At the PBE+D3 level, the (11-20) facet of rhombohedral Ge3Si (R3m) (7.9 Å thick hydrogen-passivated film) shows a surface EA of 3.09 eV.
At the RPBE level, the (100) surface of CdZn2S3 (I-4m2) (5.9 Å film) shows a surface EA of 3.72 eV.